Calculated properties

## BaBe2(PO4)2 (P-3m1)
r2SCAN shifted to the HSE06 gap results
direct-transition absorption onset at α = 1 × 10⁴ cm⁻¹: 8.17 eV
calculated absorption onset energy minus bandgap: 1.31 eV
direct-transition absorption onset at α = 10 × 10⁴ cm⁻¹: 9.25 eV
coefficient of direct absorption for 589 nm light: 0.00 per μm
ideal solar cell efficiency for a 0.5 μm thick absorber with direct absorption only: 0.0 %

## C22H18N4O6 (P-1)
r2SCAN+rVV10 shifted to the HSE06 gap results
direct-transition absorption onset at α = 1 × 10⁴ cm⁻¹: 3.21 eV
calculated absorption onset energy minus bandgap: 0.33 eV
direct-transition absorption onset at α = 10 × 10⁴ cm⁻¹: 3.39 eV
coefficient of direct absorption for 589 nm light: 0.00 per μm
ideal solar cell efficiency for a 0.5 μm thick absorber with direct absorption only: 2.5 %

## orthorhombic calcium scandium indium oxide Ca₂ScInO₅ (Cmc2₁, No. 36)
r2SCAN shifted to the HSE06 gap results
direct-transition absorption onset at α = 1 × 10⁴ cm⁻¹: 4.67 eV
calculated absorption onset energy minus bandgap: 0.36 eV
direct-transition absorption onset at α = 10 × 10⁴ cm⁻¹: 5.44 eV
coefficient of direct absorption for 589 nm light: 0.00 per μm
ideal solar cell efficiency for a 0.5 μm thick absorber with direct absorption only: 0.0 %

## monoclinic BaTiSiO₅ (C2/c, No. 15)
r2SCAN shifted to the HSE06 gap results
direct-transition absorption onset at α = 1 × 10⁴ cm⁻¹: 4.19 eV
calculated absorption onset energy minus bandgap: 0.06 eV
direct-transition absorption onset at α = 10 × 10⁴ cm⁻¹: 4.43 eV
coefficient of direct absorption for 589 nm light: 0.00 per μm
ideal solar cell efficiency for a 0.5 μm thick absorber with direct absorption only: 0.0 %

## ZnMoPoO6 (P21212)
r2SCAN+rVV10 shifted to the HSE06 gap results
direct-transition absorption onset at α = 1 × 10⁴ cm⁻¹: 4.21 eV
calculated absorption onset energy minus bandgap: 0.17 eV
direct-transition absorption onset at α = 10 × 10⁴ cm⁻¹: 4.56 eV
coefficient of direct absorption for 589 nm light: 0.00 per μm
ideal solar cell efficiency for a 0.5 μm thick absorber with direct absorption only: 0.0 %

## monoclinic Na₂Yb₂B₂TeO₁₀ (P2₁/c, No. 14)
r2SCAN shifted to the HSE06 gap results
direct-transition absorption onset at α = 1 × 10⁴ cm⁻¹: 4.86 eV
calculated absorption onset energy minus bandgap: 0.01 eV
direct-transition absorption onset at α = 10 × 10⁴ cm⁻¹: 5.58 eV
coefficient of direct absorption for 589 nm light: 0.00 per μm
ideal solar cell efficiency for a 0.5 μm thick absorber with direct absorption only: 0.0 %

## monoclinic Cs₃U₂Ge₂O₁₁ (P2₁/c, No. 14)
r2SCAN+U shifted to the HSE06 gap results
direct-transition absorption onset at α = 1 × 10⁴ cm⁻¹: 4.74 eV
calculated absorption onset energy minus bandgap: 1.63 eV
direct-transition absorption onset at α = 10 × 10⁴ cm⁻¹: 5.04 eV
coefficient of direct absorption for 589 nm light: 0.00 per μm
ideal solar cell efficiency for a 0.5 μm thick absorber with direct absorption only: 0.1 %

## rhombohedral sodium thallium tin chloride Na₃Tl₃SnCl₈ (R3̄m, No. 166)
r2SCAN+rVV10 shifted to the HSE06 gap results
direct-transition absorption onset at α = 1 × 10⁴ cm⁻¹: 3.93 eV
calculated absorption onset energy minus bandgap: 0.78 eV
direct-transition absorption onset at α = 10 × 10⁴ cm⁻¹: 4.62 eV
coefficient of direct absorption for 589 nm light: 0.00 per μm
ideal solar cell efficiency for a 0.5 μm thick absorber with direct absorption only: 0.1 %